Simulation summary

Q: What does r2SCAN give for Ba4H4At3Br (I4mm)?
A: The lowest optical phonon at the zone centre (negative if imaginary) is 45.91 cm⁻¹, the mean electronic relative permittivity is 4.287, the long-wavelength refractive index (mean over directions) is 2.070 and the birefringence (extraordinary less ordinary index) is -0.004.

Task: estimate the r²SCAN shifted to the HSE06 gap + spin-orbit coupling result for Ruddlesden–Popper Cs3Pb2Br7.
Answer: calculated onset above band gap 0.00 eV, onset of direct absorption at 10 per μm 2.97 eV, direct absorption at 589 nm 3.4 per μm and efficiency of an ideal solar cell 0.5 μm thick by direct absorption 28.8 %

Q: What does r2SCAN give for BaSr(CN2)Br2 (No. 8)?
A: The energy above hull is 16 meV/atom, the cohesive energy is 5.02 eV/atom and the density is 4.04 g/cm³.

Task: estimate the r²SCAN+U result for MnSO4 (No. 31).
Answer: isochoric specific heat at 298 K 0.655 J/(g K)

Task: estimate the r²SCAN + spin-orbit coupling result for holes in Li3LaBi2 (No. 164) (remark: The undoped crystal's own electrons and holes change the coefficient by 10 μV/K or more up to 10¹⁹ per cm³ at 300 K, up to 10²⁰ at 600 K and up to 10²⁰ at 900 K, and the second set's often at heavier doping and lower temperature too. Those values, of which some even have their sign reversed, hang on the overlap, and on giving electrons and holes the same relaxation time. r2SCAN can close a real gap. HSE06 gives these bands no gap).
Answer: highest power factor over relaxation time (with a coefficient of at least 100 microvolt per K, 300 K) 4.7 ×10¹⁰ W/(m K² s), highest power factor over relaxation time (with a coefficient of at least 100 microvolt per K, 600 K) 14 ×10¹⁰ W/(m K² s) and highest power factor over relaxation time (with a coefficient of at least 100 microvolt per K, 900 K) 33 ×10¹⁰ W/(m K² s)

Task: estimate the r²SCAN+rVV10 result for Ba2BiAlS5 (No. 62).
Answer: energy above hull 0.0 meV/atom, cohesive energy 4.58 eV/atom, density 4.62 g/cm³ and formation energy with spin-orbit coupling -1.649 eV/atom

Task: estimate the r2SCAN result for ZnHfN2 (No. 156).
Answer: largest Pockels coefficient 3.21 pm/V, largest n3r 67.3 pm/V and largest n3r over the permittivity along the field 1.83 pm/V

Q: What does HSE06 give for CsKAuF6 (No. 8)?
A: The calculated band gap is 2.6 eV.

Q: What does r2SCAN give for amorphous Fe55Co34Ta11 alloy (remark: a learned potential made the glass; some cells are partly ordered)?
A: The density is 9.54 g/cm³.

Task: estimate the r2SCAN result for Mg2Zr5O12 (No. 2).
Answer: hole mass (at 17° from [110]) 2.9 m_e, hole mass (at 8° from the normal to the ab plane) 6.2 m_e and hole mass (at 18° from [1−10]) 9.8 m_e

Q: What does r²SCAN+rVV10 give for Pb2CdO2Cl2 (No. 12)?
A: The highest phonon frequency is 522 cm-1, the highest longitudinal phonon frequency at gamma is 522 cm-1, the mean phonon frequency is 186 cm-1, the Debye temperature of the mean phonon frequency is 357 K, the widest phonon gap is 80 cm-1 and the zero point energy is 34.6 meV/atom.

Task: estimate the r2SCAN result for K2PbCu(NO2)6 (Fmmm).
Answer: shear modulus 11.6 GPa, Young's modulus 31.4 GPa, Poisson ratio 0.35, density 3.45 g/cm³, hydrostatic bulk modulus 34.3 GPa and universal anisotropy index 3.1

Q: What does optB88-vdW give for CrCo3S4 (No. 215) (under biaxial strain of -1% in the (001) plane) (remark: doubtful: the average over energy may be far from the value at the Fermi level itself, and can even change the other way)?
A: The density of states within about 0.2 eV of the Fermi level is 0.938 states/eV per atom.

Task: estimate the r²SCAN with HSE06 band edges result for a hydrogen interstitial in Lu2WO6 (No. 19).
Answer: zero phonon line (hole capture at charge 0) 4.02 eV, relaxation energy (hole capture at charge 0) 0.90 eV, mean phonon energy (hole capture at charge 0) 78 meV, lower bound on the Huang Rhys factor (hole capture at charge 0) 11.5, classical barrier to nonradiative capture (hole capture at charge 0) 2.69 eV and emission peak if radiative (hole capture at charge 0) 3.12 eV

Task: estimate the r²SCAN+rVV10 result for C10H10BrF6N2P (No. 14).
Answer: mean Bader charge (C) 0.20 e, mean Bader charge (H) 0.12 e, mean Bader charge (P) 3.99 e, mean Bader charge (N) -1.27 e, mean Bader charge (Br) 0.29 e and mean Bader charge (F) -0.83 e

Q: What does r2SCAN give for BaAu2GaSn (No. 119)?
A: The states at the Fermi level per eV per atom of its element (Ba 5d) is 0.57, the states at the Fermi level per eV per atom of its element (Au 5d) is 0.10, the states at the Fermi level per eV per atom of its element (Ga 4s) is 0.093, the states at the Fermi level per eV per atom of its element (Ga 4p) is 0.56, the states at the Fermi level per eV per atom of its element (Sn 5s) is 0.053 and the states at the Fermi level per eV per atom of its element (Sn 5p) is 0.51.